Calculated properties

B$_2$S$_4$Sr (space group R-3) by r²SCAN -> m$_n$* parallel to the (001) plane 1.7 m_e, electron effective mass along [001] 1.7 m_e
CCrN$_2$V$_2$ (space group Fmmm) by PBEsol -> D(E) averaged from about 0.4 eV below to about 0.4 eV above E$_F$ 0.743 states/eV per atom, largest on-site spin moment 1.187 μB
Ba$_5$ITe$_4$ (space group Immm) by r²SCAN+rVV10 -> Ba–Te nearest-neighbor distance 3.40 Å, Ba–I nearest-neighbor distance 3.49 Å
S$_4$Ti$_5$ (space group I4/m) by PBEsol+DMFT -> largest long-lived d-shell local moment in the paramagnetic state 0.193 μB, maximum short-time (τ = 0) d-shell moment 1.623 μB, quasiparticle mass renormalization 1.243
ScRh2Zn (space group P4/mmm) by r²SCAN -> atomic volume 15 Å³ per atom
As–Se–S glass (12 at.% As, 40 at.% Se and 48 at.% S) by r²SCAN with HSE06's shift (remark: a learned potential made the glass; this method failed a lab check: Tauc gap, between like materials) -> computed band gap energy by the Tauc method 1.643 eV
BiSb3Te3 (space group R-3m) by r²SCAN+rVV10 -> shear modulus 21.6 GPa, Young's modulus E 53.5 GPa, Poisson's ratio σ 0.24, calculated density 6.90 g/cm^3, incompressibility K 30.9 GPa, universal elastic anisotropy index 2.1
CdFeTeO6 (space group P42nm) by r²SCAN+U -> mean Bader atomic volume of cadmium 13.1 Å³, mean Bader atomic volume of iron 7.6 Å³, mean Bader atomic volume of tellurium 8.7 Å³, mean Bader atomic volume of oxygen 12.8 Å³
ordered Zr$_{0.5}$Ti$_{2.5}$Zn$_2$ (space group P4/mmm) by r²SCAN -> mean net atomic charge of Ti from Bader analysis 0.87 e, mean net atomic charge of Zn from Bader analysis -1.11 e
S$_2$Se$_4$Sn$_2$Ti (space group C2/m) by HSE06+D3(BJ) (remark: doubtful: the cell's symmetry or starting geometry may have kept it from a lower structure) -> computed energy gap 0.6 eV
AsGaIn$_5$P$_5$ (space group P3m1), biaxial ε$_∥$ = +1%, (11-20) plane by r²SCAN -> (11-20) out-of-plane strain -0.646 %
BaIrSb (space group P2$_1$3) by r²SCAN+rVV10 -> electron occupation of the 5p subshell per antimony atom 3.8, DOS-weighted average of E − E$_F$ over occupied Sb 5p states -3.37 eV
9R Li, (01-12) slab by r²SCAN+rVV10 -> γ$_{surf}$ 0.6 J/m²
β-As$_2$Co$_2$O$_7$ by r²SCAN+U -> magnetic moment per atom 0.0 μB per atom
GeMgN$_2$ (space group Cm), Li$_{\mathrm{Mg}}$, position 2a, x/a = 0.25, y/b = 0, z/c = 0.75 by r²SCAN with HSE06 band edges (remark: further charges may be stable) -> number of unpaired spins in charge state 0 1, number of unpaired spins in charge state -1 0.00
B$_3$TaTi (space group Cmcm) by r²SCAN -> shear modulus 245 GPa, Young's modulus E 568 GPa, Poisson's ratio σ 0.16, calculated density 9.02 g/cm^3, incompressibility K 278 GPa, universal elastic anisotropy index 0.09
tetragonal MoO$_2$(101)/monoclinic Ta$_2$O$_5$(100) stack by r²SCAN+rVV10 with HSE06 band edges (remark: this method failed a lab check: a barrier's change between two metals on one substrate) -> n-type Schottky barrier 1.28 eV, p-type Schottky barrier 3.41 eV
Co$_2$CuNb (space group Fm-3m) by vdW-DF-cx -> D(E) averaged from about 0.4 eV below to about 0.4 eV above E$_F$ 0.602 states/eV per atom
Pt(111) bonded to rutile-type GeO$_2$(100) by r²SCAN+rVV10 (remark: this method failed a lab check: a work of adhesion's change between two substrates) -> ideal work of separation 0.55 J/m², work of adhesion (limited to the metal's work of cohesion) 0.55 J/m², contact angle 137 deg
AgNaRb$_2$Se$_4$Ti (space group C222), P = 8 GPa by PBEsol (remark: doubtful) -> average high-frequency dielectric constant 6.130, orientationally averaged refractive index in the long-wavelength limit 2.476
Au$_2$P$_4$Sr (space group Fddd) by r²SCAN -> single-crystal elastic constant C11 101 GPa, single-crystal elastic constant C12 71.1 GPa, single-crystal elastic constant C13 38.3 GPa, single-crystal elastic constant C22 76.0 GPa, single-crystal elastic constant C23 22.1 GPa, single-crystal elastic constant C33 55.5 GPa
Br$_2$CaI$_2$Na$_2$ (space group C2/m) by r²SCAN+rVV10 -> EFG V$_{zz}$ (Br) -8.73 ×10²¹ V/m², electric field gradient asymmetry η at the bromine nucleus 0.17, magnitude of the Br quadrupole coupling constant 65.1 MHz, frequency of the uppermost Br NQR line 32.7 MHz
LaMg$_2$Sr (space group P4/mmm) by r²SCAN -> absorptive part of the interband relative permittivity at 0.5 eV 84, absorptive part of the interband relative permittivity at 0.75 eV 50, absorptive part of the interband relative permittivity at 1 eV 30, absorptive part of the interband relative permittivity at 1.25 eV 22, absorptive part of the interband relative permittivity at 1.5 eV 18, absorptive part of the interband relative permittivity at 2 eV 15
S$_6$Sc$_2$Tl$_3$U (space group C2/m) by r²SCAN -> normalized first moment of the occupied U 5f projected density of states about the VBM -0.36 eV, electron occupation of the 3p subshell per sulfur atom 4.7, normalized first moment of the occupied S 3p projected density of states about the VBM -3.66 eV